Calculated properties

[r2SCAN] Na2BeSnF6 in #1: unit-cell volume (Z = 1) = 138.9 Å³
[r2SCAN] LuSc(BO3)2 in R-3: unit-cell volume (hexagonal axes) = 318.6 Å³, number of atoms in the cell = 30
[PET-OMAD-S (machine-learned potential)] Ti6AlSiC4 in P-6m2: unit-cell volume (Z = 1) = 145.0 Å³
[PBEsol+D3(BJ)] AuGaSe2 in #115: unit-cell volume = 94.09 Å³, number of atoms in the cell = 4
[r2SCAN] BaPd2Si in #59: unit-cell volume = 182.9 Å³, number of formula units Z = 2
[PBE] B19 WIr in Pmma: unit-cell volume = 60.68 Å³, number of formula units Z = 2
[PW91] double perovskite Ca2TiSiO6: unit-cell volume = 418.1 Å³, number of atoms in the cell = 40, volume per atom = 10.45 Å³
[LDA] B3PAsSb in #156: unit-cell volume (6 atoms) = 84.59 Å³